With r²SCAN, we obtain for MgSrB₂O₅ in P2₁/c a b-axis hole mass m_h,b of 2.4 m₀ and a m_h* along c of 9.4 m₀.
With r2SCAN+rVV10, we obtain for TiAu₂Te₃ in C2/m a number of 5p electrons per tellurium atom in filled states of 4.4 and a centre of gravity of the occupied Te 5p states with respect to the top of the valence band of -3.40 eV.
Calculations on B3 ZnO (uniaxial strain ∥ [001]: +2.4%, transverse dimensions constant) with rSCAN yield an E_strained − E_unstrained of 3.792 meV per atom and a uniaxial stress σ (positive in tension) of 3.987 GPa.
Calculations on Sr2Pd3Zn5 in Ibam with r²SCAN yield a Drude plasma frequency of 4.25 eV, a root mean square (RMS) electron velocity on the Fermi surface of 5.89 ×10⁵ m/s, a ρ_0λ product of 17.4 ×10⁻¹⁶ Ω m², an ω_p,min of 3.75 eV, a maximum plasma frequency of 4.64 eV and a resistivity–mean free path product along the best axis of 15.1 ×10⁻¹⁶ Ω m².
With HSE, we obtain for BaNa₂S₂ in P3̄m1 a calculated lowest direct bandgap of 4.06 eV and a calculated energy gap including spin-orbit interaction of 4.03 eV.
Calculations on Mg5MnSb4 in P3m1 with r2SCAN+rVV10 yield a ratio of bulk to shear moduli (K/G) of 2.28, a longitudinal acoustic velocity of 4.21 km/s, a sound velocity v_T (shear mode) of 2.21 km/s, a Debye velocity of 2.48 km/s, a characteristic Debye temperature Θ of 251 K and a theoretical minimum κ_L of 0.56 W/(m K).
Calculations on Cd₃BeTeS₃ in R3m with PBEsol+D3(BJ) yield a calculated energy band gap of 1.07 eV.
Calculations on TiCsSe₂ in C2/c with r2SCAN+rVV10 yield a minimum Ti–Se interatomic distance of 2.45 Å and a minimum Cs–Se interatomic distance of 3.73 Å.
With r2SCAN+rVV10, we obtain for YLa₃S₆ in R3̄ (300 K) a lattice contribution to the thermal conductivity parallel to a of 3.9 W/(m K), a κ_L,b of 3.9 W/(m K) and a lattice thermal conductivity along the c axis of 3.1 W/(m K).
With r2SCAN+rVV10, we obtain for ordered Ba₀.₅Sr₀.₅AgP in P3̄m1 a ratio of bulk to shear moduli (K/G) of 1.55, a longitudinal acoustic velocity of 4.47 km/s, a sound velocity v_T (shear mode) of 2.63 km/s, a Debye velocity of 2.92 km/s, a characteristic Debye temperature Θ of 300 K and a theoretical minimum κ_L of 0.65 W/(m K).
With r²SCAN, we obtain for a (010)-oriented surface of ZnSnO₂ in Pm (11.9 Å thin film) an avg. NN distance r_NN of 1.992 Å, an extent of the slab's atomic coordinates along the surface normal of 10.44 Å and a minimum nearest-neighbour distance of 1.883 Å.
With r²SCAN, we obtain for Ta₂EuK₂O₇ in I4/mmm a net spin moment of 0.00 μB/atom.